Simulation summary

Crystal  Symmetry  Case  Functional  Result
rhombohedral O12 Sr4 Ta3 V1  R-3  -  r2SCAN meta-GGA  least plasma energy over polarisations 1.10 eV; ratio of the second-greatest to the greatest of the three principal plasma energies 1; share of sunlight that a flat surface absorbs 73 %; transmittance of daylight through a film 200 nm thick 8 %; plasmonic quality −ε1/ε2 at 555 nm 0.00; reflectance at 555 nm 9 %
monoclinic S7 Tm5  C2/m  -  r2SCAN+rVV10  least plasma energy over polarisations 1.01 eV; ratio of the second-greatest to the greatest of the three principal plasma energies 0.48; share of sunlight that a flat surface absorbs 76 %; transmittance of daylight through a film 10 nm thick 86 %; plasmonic quality −ε1/ε2 at 1064 nm 0.00; reflectance at 1064 nm 30 %
monoclinic S2 Sc4 Se3  C2/m  wavelength: 555, thickness: 200  DFT (PBEsol)  least plasma energy over polarisations 3.18 eV; ratio of the second-greatest to the greatest of the three principal plasma energies 0.95; width of the clear window above the lowest plasmon 0.00 eV; reflectance at 555 nm 25 %; plasmonic quality −ε1/ε2 at 555 nm 0.00; lightness L* 56.3
orthorhombic Mg1 N3 Zr2  Pnma  -  r2SCAN meta-GGA  least plasma energy over polarisations 3.96 eV; ratio of the second-greatest to the greatest of the three principal plasma energies 0.72; share of sunlight that a flat surface absorbs 49 %; transmittance of daylight through a film 200 nm thick 8 %; plasmonic quality −ε1/ε2 at 555 nm 0.00; reflectance at 555 nm 10 %
BiScGaO4  R-3m  -  r2SCAN meta-GGA  least plasma energy over polarisations 0.00 eV; ratio of the second-greatest to the greatest of the three principal plasma energies 1; share of sunlight that a flat surface absorbs 62 %; transmittance of daylight through a film 10 nm thick 75 %; plasmonic quality −ε1/ε2 at 633 nm 0.00; reflectance at 633 nm 13 %
monoclinic Ca1 Hf3 S6  C2/m  wavelength: 633, thickness: 10  DFT (PBEsol)  least plasma energy over polarisations 1.48 eV; ratio of the second-greatest to the greatest of the three principal plasma energies 1; width of the clear window above the lowest plasmon 0.64 eV; reflectance at 633 nm 18 %; plasmonic quality −ε1/ε2 at 633 nm 0.00; lightness L* 60
trigonal N3 Sr1 Zr2  P-3m1  -  r2SCAN meta-GGA  least plasma energy over polarisations 3.38 eV; ratio of the second-greatest to the greatest of the three principal plasma energies 1; share of sunlight that a flat surface absorbs 54 %; transmittance of daylight through a film 10 nm thick 86 %; plasmonic quality −ε1/ε2 at 633 nm 0.00; reflectance at 633 nm 13 %